DFT results

[AM05] tetragonal CrPd4 (#87) (remark: not the ground state): total magnetic moment = 3.25 μB/formula unit
[r2SCAN+SOC] tetragonal CoPdNi2 (#123): total spin moment per formula unit = 3.95 μB
[GGA-PBE] rhombohedral Sr3CuZnSb3 (#146): net magnetic moment = 0.00 μB per formula unit
[r²SCAN] D022 hafnium trialuminide: net moment = 0.00 μB/formula unit
[r²SCAN] triclinic MoZn7Ge8As12P4 (#1): magnetic moment = 0.00 μB/formula unit
[r2SCAN+rVV10] monoclinic cesium lead chloride (#15): magnetic moment = 0.00 μB per formula unit
[r2SCAN+rVV10] tetragonal Zr5Ru (#123): total magnetic moment = 0.00 μB/formula unit
[r²SCAN] GdGaAl34N36 (P3m1) (remark: the magnetic order is undecided): magnetic moment = 7.00 μB per formula unit
[r2SCAN+D4] trigonal La3GeTe2 (#164): net moment = 0.00 μB/formula unit
[r2SCAN+U] tetragonal FeClF2 (#141): magnetic moment per formula unit = 0.00 μB
[B3LYP] CuSO4·5H2O (P-1): magnetic moment = 1.00 μB/formula unit
[r²SCAN] TiCr2AlC2 (P63/mmc): total magnetic moment = 0.00 μB per formula unit
[r2SCAN+rVV10] NbBe2 (P63/mmc): total magnetic moment = 0.00 μB/formula unit
[r²SCAN] NaAsF4 (P21212): total spin moment = 0.00 μB per formula unit
[r²SCAN] 211 MAX phase Nb2AlC: magnetic moment = 0.00 μB per formula unit
[r2SCAN+rVV10] orthorhombic BaCdSiSe4 (#23): total magnetic moment = 0.00 μB per formula unit
[LDA] AgV2SbO8 (C2/m): magnetic moment = 0.00 μB/formula unit
[LDA] trigonal FeNiPBr (#156): net magnetic moment = 0.26 μB/formula unit
[r²SCAN] orthorhombic Pt3Zn7 (#44): total spin moment = 0.00 μB per formula unit
[r2SCAN+rVV10] NaSc(SO4)2 (C2/m): net moment = 0.00 μB/formula unit
[r2SCAN+rVV10] hexagonal Ga4Se3S (#186): magnetic moment per formula unit = 0.00 μB
[HSE] tetragonal CoCu3Al (#107) (remark: another spin order may be lower): total magnetic moment per formula unit = 2.12 μB
[vdW-DF] rhombohedral Co2AgCu2 (#166) (remark: another spin order may be lower): total magnetic moment per formula unit = 3.13 Bohr magnetons
[PBE+U] trigonal Gd3Al5SnO14 (#150) (remark: another spin order may be lower): magnetic moment = 21.00 μB/formula unit